Calculated properties

Fe₆Co₅Ni (Cmmm) | r2SCAN | unit-cell volume: 274.3 Å³ | number of atoms in the cell: 24 | volume per atom: 11.43 Å³
Na₃ScF₆ (R3) | r2SCAN | unit-cell volume (hexagonal axes, Z = 3): 399.0 Å³
Li2Sn3PbCl10 (P1) | MACE-MPA-0 (machine-learned potential) | unit-cell volume: 484.8 Å³ | number of formula units Z: 1 | volume per atom: 30.30 Å³
Pd₂GeSi (Pmc2₁) | r2SCAN | unit-cell volume: 123.7 Å³ | number of formula units Z: 2
Pt₃Ga₃BC (Amm2) | PBE | unit-cell volume (16 atoms): 247.3 Å³
SrCo₂H₆ (Pmma) | r2SCAN | unit-cell volume: 161.5 Å³ | number of atoms in the cell: 18
Zn₄Hg₄S₄Te₃Se (P3m1) | PBE | unit-cell volume: 439.0 Å³ | number of formula units Z: 1 | volume per atom: 27.44 Å³
AuPbBi (F-43m) | MACE-MPA-0 (machine-learned potential) | unit-cell volume (Z = 4): 354.7 Å³ | volume per atom: 29.56 Å³
HfZrCoNi (Amm2) | PBEsol | unit-cell volume: 125.5 Å³ | number of atoms in the cell: 8
Li₂PaI₆ (Pnma) | r2SCAN+rVV10 | unit-cell volume (36 atoms): 1313 Å³
C₅₀H₆₀N₄S₂ (P-1) | PET-OMat-S+D3(BJ) (machine-learned potential) | unit-cell volume: 1058 Å³ | number of atoms in the cell: 116
AgCuS₂ (P2₁/c) | PBE | unit-cell volume (8 atoms): 157.7 Å³
FrCs₃Cl₄ (Cmmm) | N12 | unit-cell volume (16 atoms): 699.2 Å³
MnFe₂(PO₄)₃ (Pm) | r2SCAN+U | unit-cell volume: 823.7 Å³ | number of formula units Z: 4
Ti₅In (P-62m) | PBEsol | unit-cell volume (Z = 1): 103.9 Å³ | volume per atom: 17.32 Å³
NaYSe₂ (R-3m) | r2SCAN | unit-cell volume (hexagonal axes, 12 atoms): 307.3 Å³ | volume per atom: 25.61 Å³
NbCo₂Ir (Fm-3m) | r2SCAN | unit-cell volume: 218.6 Å³ | number of atoms in the cell: 16
Cu₃Co(OH)₆Cl₂ (P2₁) | r2SCAN+U | unit-cell volume (36 atoms): 378.7 Å³ | volume per atom: 10.52 Å³
La₃SnO (Pm-3m) | r2SCAN+rVV10 | unit-cell volume (Z = 1): 127.8 Å³
LaBiI₂F (P-3m1) | r2SCAN | unit-cell volume: 346.6 Å³ | number of atoms in the cell: 10
Na₇Fe₂O₂Cl₉ (C2/m) | r2SCAN+U | unit-cell volume (40 atoms): 884.0 Å³
TaIrCo₂ (P4/mmm) | revPBE | unit-cell volume (4 atoms): 53.23 Å³
Pb₂O₃ (P2₁/c) | HSE06 | unit-cell volume: 312.2 Å³ | number of formula units Z: 4
KNaBi₂Ti₄O₁₂ (Amm2) | r2SCAN | unit-cell volume: 513.2 Å³ | number of atoms in the cell: 40 | volume per atom: 12.83 Å³